First-principles data

Compound & Symmetry & Functional & Volume of the conventional unit cell [Å³] & Number of atoms in the cell & Volume per atom [Å³] \\
\hline
Ca1 F6 Se1 & C2/m & r²SCAN & 266.9 & 16 & 16.68 \\